We ran SevenNet-l3i5 (machine-learned potential) on Ti2CN (space group C2/m, no. 12) and found that its volume of the unit cell is 158.6 Å³, its number of formula units Z is 4 and its volume per atom is 9.912 Å³.
We ran hybrid DFT (HSE06) on Nb2TiSiC4 (space group P3m1) and found that its volume of the conventional unit cell (8 atoms) is 102.1 Å³.
We ran MACE-MPA-0 (machine-learned potential) on Ti2InC MAX phase and found that its volume of the conventional unit cell (Z = 2) is 122.1 Å³ and its volume per atom is 15.26 Å³.
We ran DFT (r2SCAN) on TlCu2O4 (space group C2/c) and found that its unit cell volume is 305.8 Å³ and its number of formula units Z is 4.
We ran r2SCAN+rVV10 on the La-Mg-In compound La3Mg7In4 (space group Immm, no. 71) and found that its unit cell volume (Z = 2) is 735.0 Å³ and its volume per atom is 26.25 Å³.
We ran DFT (PBEsol) on the Sr-Pd-Sn compound SrPd2Sn (space group C2/m, no. 12) and found that its conventional cell volume (Z = 2) is 186.5 Å³.
When lanthanum copper gallium silicide (La2CuGaSi) (space group Cmcm, no. 63) is calculated with DFT (r2SCAN), the volume of the conventional unit cell is 477.8 Å³ and the number of atoms in the cell is 20.
We ran r2SCAN+rVV10 on Rb2AuICl3 (space group Cmmm, no. 65) and found that its unit cell volume (28 atoms) is 911.7 Å³.
We ran PET-MAD-S 1.6 (machine-learned potential) on HfTa3Si2Ge2 (space group Pm, no. 6) and found that its conventional cell volume is 128.0 Å³ and its number of atoms in the cell is 8.
We ran hybrid DFT (HSE06) on Ca3STe2 (space group P63/mmc, no. 194) and found that its unit cell volume (Z = 2) is 352.5 Å³.
We ran SCAN+rVV10 on the Li-Mg-Zr-Au compound LiMgZrAu (space group F-43m, no. 216) and found that its unit cell volume is 277.9 Å³ and its number of atoms in the cell is 16.
When SrNi2GeP (space group P4/nmm, no. 129) is calculated with DFT (r2SCAN), the unit cell volume is 169.3 Å³ and the number of formula units Z is 2.
When NiSi2 (space group I4/mmm) is calculated with DFT (PBE), the unit cell volume (Z = 2) is 77.41 Å³.
When AgTcO4 (silver pertechnetate) (space group Pmn21, no. 31) is calculated with DFT (PBEsol), the cell volume V (12 atoms) is 181.2 Å³.
When the Re-Rh-Ni compound ReRh5Ni2 (space group I4/mmm, no. 139) is calculated with DFT (r2SCAN), the unit-cell volume is 210.8 Å³ and the number of formula units Z is 2.
We ran PET-MAD-S 1.6 (machine-learned potential) on ZrNb2CN2 (space group I4/mmm, no. 139) and found that its cell volume V (Z = 2) is 137.9 Å³.
We ran r2SCAN+rVV10 on PtC10N2H8Cl4 ((2,2'-bipyridine)tetrachloroplatinum(IV)) (space group P-1, no. 2) and found that its unit cell volume is 308.2 Å³ and its number of atoms in the cell is 25.
We ran r2SCAN+U+rVV10 on tantalum vanadium oxide (Ta2VO7) (space group P21/c, no. 14) and found that its volume of the unit cell is 896.0 Å³ and its number of formula units Z is 8.
When SrBeCm2O5 (space group I4/mcm, no. 140) is calculated with DFT (r2SCAN), the unit cell volume (36 atoms) is 454.7 Å³ and the volume per atom is 12.63 Å³.
We ran DFT (r2SCAN) on Nb12Zn3Al (space group Pmmm) and found that its cell volume V (Z = 1) is 274.4 Å³.
When rubidium potassium copper arsenide (Rb2KCu3As2) (space group R-3m, no. 166) is calculated with MACE-MPA-0 (machine-learned potential), the unit-cell volume (hexagonal axes) is 660.8 Å³ and the number of formula units Z is 3.
We ran vdW-DF-C09 on sodium silver oxide (NaAgO2) (space group C2/m, no. 12) and found that its unit cell volume (Z = 2) is 102.0 Å³.
When Zr3TiPd12 (space group P-3m1) is calculated with DFT (r2SCAN), the cell volume is 251.1 Å³, the number of atoms in the cell is 16 and the volume per atom is 15.69 Å³.
When C1b MnRhSb is calculated with BEEF-vdW, the volume of the unit cell is 232.1 Å³ and the number of formula units Z is 4.
We ran r2SCAN+rVV10 on KCd(NO2)3 (space group R3) and found that its cell volume (hexagonal axes, Z = 3) is 437.6 Å³.
We ran DFT (r2SCAN) on InAl7N5As2P (space group Pm, no. 6) and found that its cell volume is 235.9 Å³, its number of atoms in the cell is 16 and its volume per atom is 14.74 Å³.
We ran DFT (r2SCAN) on Sm2MoSiO8 (space group I-4m2) and found that its unit cell volume (Z = 2) is 336.0 Å³.
We ran rev-vdW-DF2 on lithium gold bromide (LiAu2Br4) (space group P-42m, no. 111) and found that its unit cell volume is 209.9 Å³, its number of atoms in the cell is 7 and its volume per atom is 29.98 Å³.
We ran r2SCAN+rVV10 on cobalt manganese sulfide (CoMnS2) (space group R3m, no. 160) and found that its cell volume (hexagonal axes) is 230.9 Å³ and its number of atoms in the cell is 12.
We ran r2SCAN+rVV10 on the Cd-Mn-Sn compound CdMnSn (space group P4/nmm, no. 129) (remark: not the ground state) and found that its volume of the conventional unit cell is 126.8 Å³ and its number of formula units Z is 2.
We ran hybrid DFT (HSE06) on actinium niobium oxide (AcNbO4) (space group Cmc21, no. 36) and found that its unit-cell volume is 339.1 Å³ and its number of formula units Z is 4.
We ran r2SCAN+U+rVV10 on Cs2CrSnCl6 (space group C2/c) and found that its conventional cell volume (40 atoms) is 1253 Å³ and its volume per atom is 31.32 Å³.